DFT results

- SrLa4Pt4 intermetallic in #87: r²SCAN unit cell volume (18 atoms) 553.9 Å³
- BaLaY4O8 in Amm2: r²SCAN volume of the unit cell 427.0 Å³, number of atoms in the cell 28
- AsGa3In2P4 in #44: r²SCAN unit-cell volume 456.1 Å³, number of formula units Z 2
- SiO2 (silicon dioxide) in #4: GGA-PBEsol (remark: doubtful: it relaxed to a cell whose proportions differ from the given one's by over 8%) unit cell volume (12 atoms) 182.7 Å³
- cobalt indium fluoride (CoInF6) in #148: r²SCAN unit cell volume (hexagonal axes, Z = 3) 314.2 Å³
- lead mercury zinc sulfide (PbHg2ZnS4) in #160: GGA-PBEsol unit cell volume (hexagonal axes) 613.3 Å³, number of atoms in the cell 24, volume per atom 25.55 Å³
- manganese aluminum tin germanide (Mn4AlSnGe) in #12: r²SCAN cell volume V (Z = 4) 451.6 Å³, volume per atom 16.13 Å³
- Cs3FeF5 in P4/mbm: PBE+U cell volume V 439.6 Å³, number of formula units Z 2
- yttrium tantalum germanide (YTaGe) in #129: r²SCAN cell volume V 126.4 Å³, number of atoms in the cell 6
- strontium yttrium scandium sulfide (SrY3Sc4S8) in #10: r²SCAN volume of the unit cell (16 atoms) 319.2 Å³
- BrCrO3Sr2 in #129: r2SCAN+U+rVV10 volume of the unit cell (Z = 2) 229.9 Å³
- Ca2AuGa12 intermetallic in #123: r²SCAN volume of the unit cell (Z = 1) 294.8 Å³, volume per atom 19.65 Å³